First-principles data

Formula  Space group  Functional  Remark  Result
Hf2TiS6  C2/m, #12  r2SCAN+SOC  The undoped crystal's own electrons and holes change the coefficient by 10 μV/K or more up to 10¹⁸ per cm³ at 600 K and up to 10¹⁹ at 900 K, and the second set's often at heavier doping and lower temperature too. Those values hang on the gap, and on giving electrons and holes the same relaxation time. r2SCAN usually makes a gap too narrow. HSE06 gives these bands a gap of 1.28 eV  undoped conductivity over relaxation time (best conducting, 600 K) 0.025 ×10¹⁸ per Ω m s; undoped conductivity over relaxation time (best conducting, 900 K) 0.41 ×10¹⁸ per Ω m s; undoped conductivity over relaxation time (second, 600 K) 0.022 ×10¹⁸ per Ω m s; undoped conductivity over relaxation time (second, 900 K) 0.32 ×10¹⁸ per Ω m s; undoped conductivity over relaxation time (third, 600 K) 0.0079 ×10¹⁸ per Ω m s; undoped conductivity over relaxation time (third, 900 K) 0.17 ×10¹⁸ per Ω m s
Li4Ba3Sb4  Immm  HSE06+SOC  -  undoped conductivity over relaxation time (300 K) 1.7 ×10¹⁸ per Ω m s; undoped conductivity over relaxation time (600 K) 5.2 ×10¹⁸ per Ω m s; undoped conductivity over relaxation time (900 K) 9.3 ×10¹⁸ per Ω m s
Si2Te  Cmcm  HSE06+SOC  -  undoped conductivity over relaxation time (a, 300 K) 1.7 ×10¹⁸ per Ω m s; undoped conductivity over relaxation time (a, 600 K) 6.8 ×10¹⁸ per Ω m s; undoped conductivity over relaxation time (a, 900 K) 14 ×10¹⁸ per Ω m s; undoped conductivity over relaxation time (b, 300 K) 0.34 ×10¹⁸ per Ω m s; undoped conductivity over relaxation time (b, 600 K) 1.3 ×10¹⁸ per Ω m s; undoped conductivity over relaxation time (b, 900 K) 2.8 ×10¹⁸ per Ω m s
CuNbO3  C2/m, #12  r2SCAN+SOC  The undoped crystal's own electrons and holes change the coefficient by 10 μV/K or more up to 10¹⁹ per cm³ at 900 K, and the second set's often at heavier doping and lower temperature too. Those values, of which some even have their sign reversed, hang on the gap, and on giving electrons and holes the same relaxation time. r2SCAN usually makes a gap too narrow. HSE06 gives these bands a gap of 2.19 eV; The holes are so heavy that they may hop rather than move in bands, which the calculation assumes  undoped conductivity over relaxation time (600 K) 0.00012 ×10¹⁸ per Ω m s; undoped conductivity over relaxation time (900 K) 0.0070 ×10¹⁸ per Ω m s